Simulation summary

| crystal | method | polycrystalline longitudinal sound velocity [km/s] | polycrystalline shear wave velocity [km/s] | θD from the mean sound velocity [K] |
|---|---|---|---|---|
| niningerite (magnesium sulphide) | MACE-MPA-0+D3(BJ) (machine-learned potential) | 7.816 | 4.695 | 601.4 |